Mn2Ga7Pb3 in C2/c | PBE | unit cell volume (Z = 4) 984.0 Å³ | volume per atom 20.50 Å³
Ni2Se3S in Cm | r2SCAN+D3(BJ) | volume of the unit cell 206.2 Å³ | number of formula units Z 2
LiMnVF6 in P321 | r2SCAN+U | unit cell volume 304.8 Å³ | number of atoms in the cell 27 | volume per atom 11.29 Å³
ordered Cd0.5Zn0.5S in P-4m2 | rev-vdW-DF2 | unit cell volume (4 atoms) 91.36 Å³
calcite-type VBO3 | r2SCAN+U | unit cell volume (hexagonal axes) 270.0 Å³ | number of atoms in the cell 30 | volume per atom 9.000 Å³
Y2HfO5 in Cmcm | MACE-MPA-0 (machine-learned potential) | cell volume (Z = 4) 508.4 Å³ | volume per atom 15.89 Å³
Ta6V2Pd in Immm | HSE12s | unit cell volume 299.2 Å³ | number of atoms in the cell 18
TaB2 in R-3m | PET-OMAD-S (machine-learned potential) | cell volume V (hexagonal axes) 91.86 Å³ | number of formula units Z 3
V12RuGa3 in Pmmm | r2SCAN | unit-cell volume 214.4 Å³ | number of formula units Z 1
MoFeAl in I4mm | MACE-MPA-0 (machine-learned potential) | cell volume V 79.20 Å³ | number of atoms in the cell 6 | volume per atom 13.20 Å³
LaPtGe2Si in I4mm | r2SCAN | volume of the unit cell (Z = 2) 195.9 Å³
NaMgSb in P4/nmm | PBEsol | conventional cell volume (6 atoms) 162.0 Å³
Ru3Mo3Ni2 in P4mm | MACE-MPA-0 (machine-learned potential) | unit cell volume (Z = 1) 110.8 Å³
CmTa4C5 in R-3m | r2SCAN | volume of the conventional unit cell (hexagonal axes, 30 atoms) 359.4 Å³
ZrGaSe in P4/nmm | LDA | unit-cell volume 109.6 Å³ | number of formula units Z 2 | volume per atom 18.27 Å³
NaFeO2 in P2/c | PBEsol | unit cell volume (Z = 2) 82.84 Å³ | volume per atom 10.36 Å³
ZrWN in P3m1 | r2SCAN | unit cell volume 41.82 Å³ | number of formula units Z 1
SnO in Pmn2_1 | rVV10 | volume of the conventional unit cell (Z = 2) 78.81 Å³
Hg5S3Te2 in R3m | PBE | unit cell volume (hexagonal axes) 921.6 Å³ | number of formula units Z 3 | volume per atom 30.72 Å³
Lu3InS in Pm-3m | optB86b-vdW | conventional cell volume (Z = 1) 123.2 Å³ | volume per atom 24.65 Å³
BaBiO2F in Cmcm | r2SCANh | cell volume V 390.8 Å³ | number of atoms in the cell 20
NaInO2 in R-3m | r2SCAN | cell volume V (hexagonal axes) 148.4 Å³ | number of atoms in the cell 12 | volume per atom 12.37 Å³
Sn2S3 in C2/m | r2SCAN+rVV10 | volume of the unit cell 231.6 Å³ | number of atoms in the cell 10 | volume per atom 23.16 Å³
CdZn4STe4 in I-4 | PBE0-1/3 | cell volume 555.5 Å³ | number of formula units Z 2